First-principles data

crystal & space group & method & static ε$_r$ \\
\hline
La(H$_2$PO$_2$)$_3$·H$_2$O & P-1, no. 2 & r²SCAN and r²SCAN+rVV10 & 6 \\